Calculated properties

[DFT-r2SCAN] SnPt5Ge (No. 123): perceptual lightness L* = 82, CIELAB a* = 1, CIELAB b* = 0.00, CIELAB chroma C* = 1